First-principles data

According to r2SCAN meta-GGA, Ag$_{3}$K$_{2}$Br$_{5}$ in C2/m, #12 has a mean distance from the Ag site to its first shell of neighbours of 2.829 Å.